intermetallic ZrAuGa in P6$_{3}$mc; r2SCAN; total spin moment: 0.00 μB per formula unit
Cd(VO)$_{2}$(PO$_{4}$)$_{2}$ in P2$_{1}$/c; r2SCAN+U; magnetic moment: 2.00 μB/formula unit
scandium iridium oxide Sc$_{2}$IrO$_{6}$ in P321; r2SCAN; magnetic moment per formula unit: 0.00 μB
Mn$_{4}$CN in Fdd2; r2SCAN+rVV10 (remark: another spin order may be lower); total magnetic moment per formula unit: 10.37 μB
intermetallic Ti$_{8}$Mn$_{2}$CoRh$_{5}$ in I4/mmm; PBEsol (remark: doubtful; another spin order may be lower); net magnetic moment: 1.34 μB per formula unit
Ba16TiOsW6O40 in Cm; r2SCAN; net moment: 0.00 μB/formula unit
GdPdSb in P63mc; r2SCAN; magnetic moment per formula unit: 0.00 μB
rubidium lead bromide Rb$_{4}$PbBr$_{6}$ in R-3c; r2SCAN+rVV10; magnetic moment: 0.00 μB per formula unit
Fe2PtPd in Pmmm; PBEsol (remark: another spin order may be lower); total magnetic moment: 6.42 μB per formula unit
intermetallic FePd$_{4}$Cu$_{3}$ in C2/m; r2SCAN; total spin moment: 3.96 μB/formula unit
barium tantalum oxide Ba$_{3}$Ta$_{2}$O$_{8}$ in R-3m; HSE06; magnetic moment: 0.00 μB per formula unit
Ni$_{2}$Np$_{3}$B$_{2}$N$_{3}$ in I4/mmm; r2SCAN; total spin moment per formula unit: 11.06 μB
cuprous ferrite in R3c; r2SCAN+U; total spin moment: 0.00 μB per formula unit
tellurium dioxide in P2$_{1}$/c; HSE06+D3; magnetic moment per formula unit: 0.00 μB
intermetallic Fe$_{5}$Co$_{4}$Pd in P4/mmm; PBE (remark: another spin order may be lower); magnetic moment per formula unit: 21.23 μB
BaAg2Te2 in C2/m; r2SCAN; magnetic moment: 0.00 μB per formula unit